Computed values

| Compound | Space group | Theory | Result |
|---|---|---|---|
| Al1 Ni4 Ti2 Zn1 | No. 164 | HSE06 | N(E) within ~0.2 eV of EF 0.630 states/eV per atom |
| Sc3MgO | Pm-3m | r2SCAN | vib. free energy (50 K) 45 meV per atom; vib. free energy (100 K) 43 meV per atom; vib. free energy (200 K) 32 meV per atom; vib. free energy (298 K) 11 meV per atom; vib. free energy (600 K) -94 meV per atom; vib. free energy (1000 K) -291 meV per atom |